Simulation summary

We ran DFT-r2SCAN on YCu3Ni4O12 [Im-3, no. 204] and found that its density is 6.41 g/cm³, its energy above competing phases is -12 meV/atom, its cohesive energy is 4.73 eV/atom and its states at Fermi level is 0.17 per eV per atom.

When MgMn2Ga2Ge [P4/nmm, no. 129] is calculated with r2SCAN+rVV10, the density is 5.84 g/cm³, the cohesive energy is 3.36 eV/atom and the states at Fermi level is 0.329 per eV per atom.

When Na2NiO2 [Cmc21, no. 36] is calculated with DFT-PBE, the density is 3.72 g/cm³, the energy above competing phases is -16 meV/atom and the cohesive energy is 3.82 eV/atom.

When Hf2Te [C2/m, no. 12] is calculated with r2SCAN+rVV10, the density is 11.28 g/cm³, the energy above competing phases is 4 meV/atom, the cohesive energy is 5.88 eV/atom and the states at Fermi level is 0.44 per eV per atom.

When Ti5VGa2 [Fmmm, no. 69] is calculated with DFT-PBEsol, the density is 5.85 g/cm³ and the states at Fermi level is 1.35 per eV per atom.

When RbCaF3 [Pm-3m] is calculated with DFT-PBE, the density is 3.29 g/cm³, the energy above competing phases is -20 meV/atom and the cohesive energy is 4.68 eV/atom. Experimentally, it has a density of 3.429 g/cm³ (cubic perovskite, 298 K, X-ray density).

When RbAsF6 [R-3, no. 148] is calculated with r2SCAN+rVV10, the density is 3.98 g/cm³, the energy above competing phases is -267 meV/atom and the cohesive energy is 3.85 eV/atom.

When LiRu2Si [Fm-3m, no. 225] is calculated with DFT-r2SCAN, the density is 8.23 g/cm³, the cohesive energy is 5.05 eV/atom and the states at Fermi level is 0.89 per eV per atom.

When LaGaSiO [P4/nmm] is calculated with DFT-PBEsol, the density is 5.63 g/cm³ and the states at Fermi level is 0.13 per eV per atom.

When CsCr3O8 [P-3m1, no. 164] is calculated with r2SCAN+U, the density is 3.38 g/cm³ and the energy above competing phases is 10 meV/atom.

We ran DFT-r2SCAN on Ta2RhIrSn2 [I-42d] and found that its density is 12.61 g/cm³, its energy above competing phases is -1 meV/atom and its cohesive energy is 6.36 eV/atom.

When Mg4PbBi [P4/mmm, no. 123] is calculated with DFT-r2SCAN, the density is 5.08 g/cm³, the cohesive energy is 2.11 eV/atom and the states at Fermi level is 0.463 per eV per atom.

We ran DFT-r2SCAN on HgP2N4 [I-4, no. 82] and found that its density is 6.35 g/cm³, its energy above competing phases is 105 meV/atom and its cohesive energy is 3.99 eV/atom.

We ran DFT-r2SCAN on Fe9Co4Si3 [R-3m, no. 166] and found that its density is 7.72 g/cm³, its energy above competing phases is 6 meV/atom, its cohesive energy is 4.96 eV/atom and its states at Fermi level is 0.33 per eV per atom.

We ran DFT-r2SCAN on Sc6ZnAlO2 [Fm-3m, no. 225] and found that its density is 3.95 g/cm³, its cohesive energy is 5.04 eV/atom and its states at Fermi level is 0.50 per eV per atom.

We ran r2SCAN+U on Li4Mo5F19 [C2/m, no. 12] and found that its density is 4.21 g/cm³ and its energy above competing phases is 39 meV/atom.

When MoC2 [P6222] is calculated with DFT (LDA), the density is 7.891 g/cm³, the mean distance to the nearest neighbour is 2.113 Å, the lattice constant a is 4.028 Å, the lattice constant c is 5.390 Å and the mean distance from the C site to its 14 nearest neighbours is 2.378 Å.

When LuAgS2 [R3m, no. 160] is calculated with DFT-r2SCAN, the density is 6.38 g/cm³, the energy above competing phases is 18 meV/atom and the cohesive energy is 4.77 eV/atom.

When Li3Fe5S8 [Pm, no. 6] is calculated with DFT-r2SCAN, the density is 2.88 g/cm³, the energy above competing phases is 68 meV/atom, the cohesive energy is 4.02 eV/atom and the states at Fermi level is 0.30 per eV per atom.

We ran DFT-r2SCAN on Mg2HfSe4 [Cmmm, no. 65] and found that its density is 5.51 g/cm³, its energy above competing phases is 26 meV/atom and its cohesive energy is 4.32 eV/atom.

We ran r2SCAN+U on Ca7Co3O10 [P1] and found that its density is 4.07 g/cm³.

When β-WB [Cmcm, no. 63] is calculated with DFT-PBE, the density is 15.40 g/cm³, the energy above competing phases is 14 meV/atom, the cohesive energy is 7.68 eV/atom and the states at Fermi level is 0.42 per eV per atom. Experimentally, it has a density of 16 g/cm³ (β). Experimentally, WB (tetragonal, I41/amd) has a cohesive energy of 7.73 eV per atom (atomization energy from thermochemical data at 298 K).

We ran DFT-r2SCAN on YZnPO [R-3m] and found that its density is 5.09 g/cm³, its energy above competing phases is -39 meV/atom and its cohesive energy is 5.04 eV/atom.

We ran DFT-r2SCAN on CsBaF3 [Pnma, no. 62] and found that its density is 4.41 g/cm³, its energy above competing phases is 56 meV/atom and its cohesive energy is 4.67 eV/atom.

We ran r2SCAN+U on Mn7Al2O10 [P1] and found that its density is 4.01 g/cm³ and its energy above competing phases is 86 meV/atom.

We ran DFT-r2SCAN on ThNi5 [P6/mmm, no. 191] and found that its density is 10.60 g/cm³, its energy above competing phases is -56 meV/atom, its cohesive energy is 5.23 eV/atom and its states at Fermi level is 0.78 per eV per atom.

We ran DFT-PBE on Na3Li2Mn6P6 [Cmm2, no. 35] and found that its density is 3.31 g/cm³, its energy above competing phases is 59 meV/atom, its cohesive energy is 3.48 eV/atom and its states at Fermi level is 0.26 per eV per atom.

We ran PBE+D3(BJ) on MgLi2O2 [P-3m1, no. 164] and found that its density is 2.812 g/cm³, its mean distance to the nearest neighbour is 1.946 Å, its lattice constant a is 3.067 Å, its lattice constant c is 5.089 Å and its mean distance from the Li site to its first shell of neighbours is 1.897 Å.

We ran r2SCAN+U on LuVO4 [Cmcm, no. 63] and found that its density is 5.61 g/cm³ and its energy above competing phases is 77 meV/atom. Measurements on LuVO4 (zircon type, I41/amd) find a density of 6.23 g/cm³.

When SrMn2Sb2 [P-3m1, no. 164] is calculated with DFT-r2SCAN, the density is 5.18 g/cm³ and the cohesive energy is 3.35 eV/atom.

When Th2IrC2 [I4/mmm, no. 139] is calculated with vdW-DF3-opt2, the density is 12.60 g/cm³, the energy above competing phases is 105 meV/atom and the states at Fermi level is 1.03 per eV per atom.

When B20 CrGe is calculated with DFT-PBE, the density is 7.54 g/cm³, the energy above competing phases is 93 meV/atom, the cohesive energy is 3.91 eV/atom and the states at Fermi level is 0.81 per eV per atom.